Simulation summary

Formula & Symmetry & Functional & Result \\
\hline
C14H11KO4 & C2/c & r²SCAN+rVV10 & electron mass within layers 3.6 m_e; electron density of states mass 4.5 m_e; effective density of conduction states at 300 K 2.4e+20 per cm³; distance to the next conduction band 0.00 eV; hole mass 2.6 m_e; hole mass within layers 1.8 m_e \\
monoclinic BiPCl & C2/m, #12 & r²SCAN+rVV10 & electron mass within layers 0.31 m_e; electron density of states mass 0.48 m_e; effective density of conduction states at 300 K 8.4e+18 per cm³; distance to the next conduction band 1.00 eV; hole mass 0.64 m_e; hole mass within layers 0.49 m_e \\
monoclinic VS₃ & P2₁/m, #11 & r²SCAN+rVV10 & electron mass within layers 0.74 m_e; electron density of states mass 2.4 m_e; effective density of conduction states at 300 K 9.3e+19 per cm³; distance to the next conduction band of its spin 0.02 eV; hole mass 1.8 m_e; hole mass within layers 2.1 m_e \\
monoclinic NbOIBr & C2, #5 & r²SCAN+rVV10 & electron mass within layers 0.60 m_e; electron density of states mass 1.8 m_e; effective density of conduction states at 300 K 5.9e+19 per cm³; distance to the next conduction band 0.42 eV; hole mass 3.4 m_e; hole mass within layers 3.1 m_e \\
monoclinic C₈H₆AgN₃ & P2₁/c, #14 & r²SCAN+rVV10 & electron mass within layers 2.4 m_e; electron density of states mass 2.0 m_e; effective density of conduction states at 300 K 7.2e+19 per cm³; distance to the next conduction band 0.10 eV; hole mass 2.2 m_e; hole mass within layers 1.7 m_e \\
triclinic C₆H₈Cu₂I₂N₂ & P-1, #2 & r²SCAN+rVV10 & electron mass within layers 17 m_e; electron density of states mass 11 m_e; effective density of conduction states at 300 K 9e+20 per cm³; distance to the next conduction band 0.09 eV; hole mass 6.2 m_e; hole mass within layers 5.4 m_e \\
monoclinic C₃H₄CuN₃S & P2₁/c, #14 & r²SCAN+rVV10 & electron mass within layers 2.3 m_e; electron density of states mass 3.5 m_e; effective density of conduction states at 300 K 1.6e+20 per cm³; distance to the next conduction band 0.00 eV; hole mass 9.0 m_e; hole mass within layers 6.0 m_e \\
triclinic C₂₄H₂₆Cd₂N₄O₁₀ & P-1, #2 & r²SCAN+rVV10 & electron mass within layers 6.0 m_e; electron density of states mass 9.4 m_e; effective density of conduction states at 300 K 7.2e+20 per cm³; distance to the next conduction band 0.06 eV; hole mass within layers 38 m_e; hole density of states mass 16 m_e \\
monoclinic calcium selenite & P2₁/c, #14 & r²SCAN+rVV10 & electron mass within layers 2.5 m_e; electron density of states mass 2.8 m_e; effective density of conduction states at 300 K 1.1e+20 per cm³; distance to the next conduction band 0.33 eV; hole mass 2.1 m_e; hole mass within layers 2.8 m_e \\
triclinic CrSn₂F₆ & P-1, #2 & r²SCAN+U+rVV10 & electron mass within layers 1.1 m_e; electron density of states mass 2.1 m_e; effective density of conduction states at 300 K 7.5e+19 per cm³; distance to the next conduction band of its spin 0.34 eV; hole mass 6.6 m_e; hole mass within layers 6.3 m_e \\
LiUI4 & C2/m & r²SCAN+rVV10 & electron mass within layers 0.92 m_e; electron density of states mass 1.4 m_e; effective density of conduction states at 300 K 4.2e+19 per cm³; distance to the next conduction band of its spin 0.54 eV; hole density of states mass 20 m_e; effective density of valence states at 300 K 2.3e+21 per cm³ \\